Computed values

At the HSE06 level, ReNaCl6 [C2/m] shows a computed lowest direct bandgap of 1.09 eV.
At the HSE06 level, Heusler ScCu2In [Fm-3m] (+1% biaxial strain in the (001) plane) shows a near-Fermi-level density of states (DOS, window half-width ≈ 0.2 eV) of 0.286 states/eV per atom, a Fermi-surface average of v_F of 7.358 10⁵ m/s, an energy relative to the unstrained structure of 1.336 meV/atom and an average in-plane normal stress (+ tensile, − compressive) of 1.178 GPa.
At the r2SCAN level, PbAu2Ca2 [P4/mbm] shows an unscreened Drude plasma energy of 5.22 eV, a minimum unscreened plasma energy over polarizations of 4.69 eV, a lowest bulk plasmon energy of 10.60 eV, a Q_LSP (−ε′/ε″) at 633 nm of 0.44 and a percentage of solar radiation absorbed by an opaque slab of 33 %.
According to r2SCAN, Ga3CuLa2 [Pmm2] has an imaginary part of the dielectric constant due to interband transitions at 3 eV of 9.4 and an imaginary part of the dielectric constant due to interband transitions at 5 eV of 9.3.
According to r2SCAN with the coupling to phonons, Nb2ZrC3 [Immm] has an electronic specific heat coefficient γ calculated with r2SCAN of 7.46 mJ/(mol K²).
According to r2SCAN+U, LuV2O6 [P-1] has an average net Bader charge per Lu atom of 2.27 e, an average net Bader charge per V atom of 2.28 e and an average net Bader charge per O atom of -1.14 e.
According to r2SCAN, ZnPt6Nb [P4/mmm] has a ΔH_f of -0.61 eV/atom.
According to HISS, the (11-20) facet of Cd3MgSe3Te [P3m1] (6.5 Å film) has a conduction band minimum below the vacuum level of 3.48 eV.
At the r2SCAN+rVV10 level, P4/mmm CoPt(001) on I-42m Cu2CdGeTe4(001) (remark: this method failed a lab check: work of separation) shows a work of interfacial separation of 2.09 J/m2.
According to r2SCAN, W3VTa4 [Pmmm] has a Drude plasma energy ħΩ_p of 5.02 eV, a r.m.s. Fermi speed of 4.51 ×10⁵ m/s, a figure of merit ρ_0λ of 9.74 ×10⁻¹⁶ Ω m², a lowest free-carrier plasma energy of 3.99 eV, an ω_p,max of 6.02 eV and a product of resistivity and electron mean free path along the most favourable axis of 7.09 ×10⁻¹⁶ Ω m².
At the r2SCAN+rVV10 with HSE06 band edges level, silicon-site aluminum in SiSeS [C2/m] (remark: further charges may be stable) shows a number of unpaired electrons in the 0 charge state of 1 and a number of unpaired electrons in the -1 charge state of 0.00.
At the r2SCAN with HSE06 band edges level, lithium in an interstitial position in NaCl-type SrO shows a (0/+1) CTL below the CBM of 0.02 eV.
According to r2SCAN+rVV10, the PtCoO2(0001)/LaSb(100) interface, fit 2 has a work of interfacial separation of 3.78 J/m2, a minimum distance across the interface d_min of 2.53 Å and a contact potential difference (CPD) of 1.17 eV.
According to PET-OMat-S+D3(BJ) (machine-learned potential), Sb2O3 [P21/c] (-1.2% biaxial strain in the (010) plane) has an energy relative to the unstrained structure of 1.578 meV/atom and an average in-plane normal stress (+ tensile, − compressive) of -1.316 GPa.
According to r2SCAN, Al2Au6Ti [Fmmm] has a product of resistivity and electron mean free path along the least favourable axis of 34.0 ×10⁻¹⁶ Ω m².
At the r2SCAN shifted to the HSE06 gap level, CuTa2O6 [Imm2] shows a RI (long-wavelength limit) of 2.14, a high-frequency dielectric constant ε_∞ of 4.59, a real refractive index (589 nm) of 2.21, a long-wavelength birefringence of 0.214, a birefringence Δn at 589 nm of 0.253 and a V-number of 23.
According to r2SCAN+U, SnMn4H2Si4B2O18 [P-1] has a B_0 of 119 GPa.
At the HSE06 level, Ba2CoF6 [C2/m] shows a size of the largest magnetic moment inside any cobalt atomic sphere of 2.62 μB.
According to r2SCAN+SOC, Ga2V3HfC2 [P3m1] (on the lattice of HfV3Al2C2) has a near-Fermi-level density of states (DOS, window half-width ≈ 0.2 eV) of 0.473 states/eV per atom.
According to MACE-MPA-0 (machine-learned potential), Al5Ru3 [Amm2] has an atomic volume of 14.4 Å^3/atom.
According to r2SCAN, BaGa2Al4 [Cmmm] has an atomic volume of 21.0 Å^3/atom.
At the r2SCAN + spin-orbit coupling level, valence-band holes in AlLiSi [F-43m] (remark: The undoped crystal's own electrons and holes change the coefficient by 10 μV/K or more up to 10¹⁹ per cm³ at 600 K and up to 10²⁰ at 900 K, and the second set's often at heavier doping and lower temperature too. Those values hang on the gap, and on giving electrons and holes the same relaxation time. r2SCAN usually makes a gap too narrow. HSE06 gives these bands a gap of 0.47 eV) shows a Seebeck coefficient at 900 K and a carrier concentration of 1e+18 cm⁻³ of 51 μV/K, a Seebeck coefficient at 900 K and a carrier concentration of 1e+19 cm⁻³ of 140 μV/K, a Seebeck coefficient at 900 K and a carrier concentration of 1e+20 cm⁻³ of 235 μV/K and a Seebeck coefficient at 900 K and a carrier concentration of 1e+21 cm⁻³ of 89 μV/K.
At the r2SCAN level, Mo4Fe2N [Fd-3m] shows a Drude plasma energy ħΩ_p of 3.04 eV, a r.m.s. Fermi speed of 2.50 ×10⁵ m/s, a figure of merit ρ_0λ of 15.7 ×10⁻¹⁶ Ω m² and a transport spin polarisation of 22 %.
At the r2SCAN level, SnAgLa2 [P2_1/m] shows a Drude plasma energy ħΩ_p of 1.78 eV, a r.m.s. Fermi speed of 2.85 ×10⁵ m/s, a figure of merit ρ_0λ of 46.3 ×10⁻¹⁶ Ω m², a lowest free-carrier plasma energy of 1.58 eV, an ω_p,max of 2.06 eV and a product of resistivity and electron mean free path along the most favourable axis of 35.1 ×10⁻¹⁶ Ω m².
At the HSE06 level, DyTlTe2 [R-3m] shows an intrinsic a-axis conductivity normalised by the relaxation time τ at 600 K of 0.00081 ×10¹⁸ per Ω m s, an intrinsic a-axis conductivity normalised by the relaxation time τ at 900 K of 0.030 ×10¹⁸ per Ω m s, a σ_cc/τ at zero doping and T = 600 K of 0.00084 ×10¹⁸ per Ω m s and a σ_cc/τ at zero doping and T = 900 K of 0.030 ×10¹⁸ per Ω m s.
According to DD-RSH-CAM, a vacancy on the lead sublattice in TiZrPb2O6 [R3m] (site 3a at 0 0 0) has a (+1/+2) CTL above the VBM of 0.49 eV, a (+1/+2) CTL below the CBM of 3.87 eV, a (−2/+1) CTL above the VBM of 0.84 eV and a (−2/+1) CTL below the CBM of 3.52 eV.
At the an optimally tuned hybrid (PBE-based) level, Al2SrS4 [Cccm] shows a tuned short-range Fock exchange fraction α of 37.4 % and a spread of the Wannier function used for tuning of 2.02 Å².
According to r2SCAN + spin-orbit coupling, CoAsTe [Pbca] has a spin-splitting energy ΔE (VB) of 0.00 meV, a valence-band spin-splitting strength α_v of 0.00 eV Å, a spin-splitting energy ΔE (CB) of 0.00 meV and a conduction-band spin-splitting constant α of 0.00 eV Å.
At the PBEsol level, HfCoCuAl [Pmm2] shows a lowest optical phonon frequency at Γ (imaginary shown as negative) of 102.0 1/cm.
At the HSE06+D3(BJ) level, GaAsSiSe [P3m1] shows an atomic volume of 22.5 Å^3/atom.
At the r2SCAN level, InAu4Pd3 [Immm] shows an unscreened Drude plasma energy of 6.08 eV, a minimum unscreened plasma energy over polarizations of 5.32 eV, a Q_LSP (−ε′/ε″) at 633 nm of 0.38, a percentage of solar radiation absorbed by an opaque slab of 34 %, a VLT (10 nm film) of 28 % and a hyperbolic window width of 0.00 eV.
At the r2SCAN level, HfPaCe2N4 [P2/m] shows a DOS at the Fermi level (SOC included) of 0.64 per eV per atom.